We ran r²SCAN on NaIOF<sub>4</sub> (space group I4, #79) and found that its formation energy is -1.78 eV/atom.
When BaLaNiTcO<sub>6</sub> (space group P1, #1) is calculated with r2SCAN+U, the computed band gap is 0.10 eV.
When chalcopyrite copper iron sulfide is calculated with HSE06, the computed band gap is 1.57 eV. Experiment gives CuFeS2 (I-42d) a band gap of 0.53 eV (chalcopyrite).
We ran PBEsol on PbSn3O8 (space group Cmmm) and found that its volume per atom is 12.7 Å³/atom.
When zinc-blende CdTe (space group F-43m) is calculated with PBEsol, the unit-cell parameter a is 6.501 Å, the ρ is 5.801 g/cm3 and the average nearest-neighbour interatomic distance is 2.815 Å. In experiments on CdTe (F-43m), a = 6.477 Å (cubic) and the density is 5.8 g/cm³ (zinc blende).
When Hg2UO4 (space group R-3m) is calculated with r2SCAN+rVV10, the volume per atom is 16.0 Å³/atom.
When Ca<sub>2</sub>Pd<sub>3</sub>Al (space group R-3m, #166) is calculated with r²SCAN, the ρ(300 K) is 14.6 micro-ohm cm.
When Rb2TiI6 (space group Fm-3m) (start: r²SCAN) is calculated with GW (G0W0@r2SCAN), the computed band gap is 2.19 eV.
We ran r²SCAN on CsCoTaTe<sub>4</sub> (space group I-4, #82) and found that its magnetization M is 0.00 μB per atom.
When In<sub>2</sub>GaN<sub>3</sub> (space group I4/mmm, #139) is calculated with PBEsol, the second-order elastic constant C<sub>33</sub> is 290.0 GPa, the second-order elastic constant C<sub>44</sub> is 134.9 GPa, the VRH Poisson's ratio is 0.253, the longitudinal wave speed c<sub>L</sub> in a polycrystal is 6.390 km/s, the speed of sound (shear waves, polycrystal) is 3.676 km/s and the elastic-constant Debye temperature T<sub>D</sub> is 537.1 K.
We ran r²SCAN on lithium titanium silicate (space group P4/nmm, #129) and found that its rigidity modulus is 68.6 GPa and its elastic modulus (E) is 171 GPa.
We ran PBEsol on ordered Mg<sub>0.5</sub>Zn<sub>0.5</sub>Se (space group R-3m, #166) and found that its wavenumber of the lowest-lying optical phonon at the Brillouin zone centre (negative if imaginary) is 56.10 cm-1.
When ScNbH<sub>4</sub> (space group P4/mmm, #123) is calculated with r²SCAN, the volume per atom is 8.3 Å³/atom.
When K<sub>2</sub>RuTaO<sub>6</sub> (space group P4/mmm, #123) is calculated with r²SCAN, the ρ is 6.20 g/cm3 and the cohesion energy is 5.45 eV/atom.
We ran SevenNet-l3i5 (machine-learned potential) on WNb<sub>2</sub>CN<sub>2</sub> (space group P-6m2, #187) and found that its wavenumber of the lowest-lying optical phonon at the Brillouin zone centre (negative if imaginary) is 61.86 cm-1.
When ordered K<sub>1.6</sub>Na<sub>0.4</sub>O (space group I4/m, #87) (non-spin-polarized) is calculated with r²SCAN, the formation energy is -1.18 eV/atom.